At the r²SCAN level, RbLaS₂ in R3̄m, No. 166 shows a r²SCAN adhesion energy per unit area on silver (001) of 0.44 J m⁻², a r²SCAN-calculated excess energy per unit area of the interface with Ag(001) of 0.93 J m⁻² and a r2SCAN wetting ratio with Ag(001) of 0.22.